| Compound | Symmetry | Functional | Remark | Result |
|---|---|---|---|---|
| Mo2CuNiAl8 | P4/mmm | DFT-r2SCAN | - | volume of the unit cell (Z = 1) 207.6 Å³ |
| HgLiI3 | Cmc21, #36 | r2SCAN+rVV10 | - | unit cell volume 694.2 Å³; number of atoms in the cell 20; volume per atom 34.71 Å³ |
| AuCs2Cl4 | I4/mmm, #139 | SevenNet-l3i5 (machine-learned potential) | - | cell volume (Z = 2) 485.0 Å³ |
| Zn2MgO3 | P-3m1, #164 | mBEEF | - | unit cell volume 58.18 Å³; number of formula units Z 1 |
| Fe3Ni | Cmmm | DFT-PBEsol | - | unit cell volume 88.21 Å³; number of formula units Z 2 |
| Sn4SSe3 | C2/m, #12 | SCAN | - | unit cell volume 422.1 Å³; number of formula units Z 2 |
| Ir2Ba2N3F3 | Fmm2, #42 | SevenNet-l3i5 (machine-learned potential) | doubtful: it relaxed to a cell whose proportions differ from the given one's by over 8% | unit cell volume (40 atoms) 876.9 Å³; volume per atom 21.92 Å³ |
| ThSbTe | P4/nmm | SevenNet-0 (machine-learned potential) | - | unit-cell volume 181.0 Å³; number of formula units Z 2; volume per atom 30.17 Å³ |